DFT results

| compound | symmetry | system | method | remark | result |
|---|---|---|---|---|---|
| ordered Ba0.25Sr0.75Mg | #123 | - | r2SCAN meta-GGA | - | reflectance trough wavelength 670 nm; dip reflectivity R_dip 51 % |
| Ag2FeGeSe4 | Pm | Al substituting for Ge, 1 in 4 | r2SCAN+rVV10 | doubtful: it includes the strain energy of another functional's geometry | ΔE_sub -1.55 eV |
| Ti2NbRu | #123 | - | r2SCAN meta-GGA | - | mean Bader atomic volume of titanium 10.6 Å³; mean Bader atomic volume of niobium 21.5 Å³; mean Bader atomic volume of ruthenium 21.1 Å³ |
| dilead oxycarbonate | #19 | - | r2SCAN meta-GGA | - | highest longitudinal piezoelectric constant e 0.01 C m⁻²; maximum longitudinal piezoelectric strain coefficient 0.3 pC/N; max. shear d coefficient 9.4 pC/N; unsigned hydrostatic piezo coefficient dh 0.0 pC/N; max. longitudinal piezo voltage constant g 1.8 mV m/N; maximum thickness-mode electromechanical coupling coefficient k_t² 0.0 % |
| Sr3AuSn3Bi2 | #189 | - | r2SCAN+rVV10 | - | density of states at the Fermi level 0.47 per eV per atom |
| RbNbF5 | C2/c | - | r2SCAN meta-GGA | - | effective valence band density of states (300 K) 1.3e+21 cm^-3; ΔE to next VB (same spin) 0.00 eV |
| MgHf5 | #189 | - | DFT-LDA | - | computed band gap 0.00 eV |
| C7H8BrNO2S | #14 | - | r2SCAN+rVV10 | - | energy above the hull (EAH) 279 meV atom⁻¹; atomisation energy per atom 4.61 eV per atom; density ρ 1.93 g cm⁻³ |
| BeP2N4 | R-3 | at 600 K | r2SCAN meta-GGA | - | phononic part of the thermal conductivity 33 W m-1 K-1; phonon thermal conductivity of the isotopically pure crystal 33 W m-1 K-1; lattice thermal conductivity at a grain size of 100 nm 16 W m-1 K-1; phononic thermal diffusivity 9.3 mm²/s; isochoric heat capacity Cv 3.58 MJ/(m³ K); heat-capacity-weighted anharmonic phonon linewidth as a percentage of frequency 0.61 |
| Sr2Fe3O3S2 | #55 | V_Sr^0, 40 atoms per supercell, pure elements as reference | HSE06 hybrid DFT | doubtful: it includes the strain energy of another functional's geometry | formation energy E_f 4.23 eV |
| Ba8Pt3S | #166 | - | r2SCAN+rVV10 | - | atomisation energy per atom 4.15 eV per atom; density ρ 5.26 g cm⁻³; formation energy with SOC -0.840 eV per atom |
| R-3 TiNb3O6(10-11) on F-43m ZnS(110) | - | - | r2SCAN+rVV10 with HSE06 band edges | - | valence band discontinuity ΔEv (positive if higher in TiNb3O6) 0.827 eV; conduction band discontinuity ΔEc (positive if higher in TiNb3O6) -1.23 eV |